Computed values

When FeGa<sub>2</sub>SeS<sub>3</sub> (P1) is calculated with DFT (r2SCAN), the average Bader volume of Fe is 13.7 Å3, the average Bader volume of Ga is 13.0 Å3, the average Bader volume of Se is 30.7 Å3 and the average Bader volume of S is 27.8 Å3.

We ran HSE06, on the structure from r²SCAN+rVV10, of the electrons alone, at long wavelengths on Co<sub>2</sub>AlRh<sub>3</sub>S<sub>8</sub> (R-3m) and found that its refractive index n (HSE06) is 3.197 and its birefringence Δn calculated with HSE06 is 0.102.